| Crystal | Space group | Theory | Result |
|---|---|---|---|
| cubic K2Sn2O3 | - | derived from G₀W₀@HSE06 | widening of HSE06's gap by G0W0 0.93 eV |
| monoclinic Ce2SnBr8 | C2/m | r²SCAN+rVV10 | magnetic moment 0.00 μB per atom |